DFT results

Task: estimate the r²SCAN result for WRu3 (space group Imm2).
Answer: shear modulus 175 GPa, Young's modulus 447 GPa, Poisson ratio 0.28, density 14.4 g/cm³, hydrostatic bulk modulus 332 GPa and universal anisotropy index 0.05

Task: estimate the r²SCAN result for orthorhombic WAlGe (space group Fdd2).
Answer: shear modulus 109 GPa, Young's modulus 275 GPa, Poisson ratio 0.26, density 10.5 g/cm³, hydrostatic bulk modulus 187 GPa and universal anisotropy index 0.51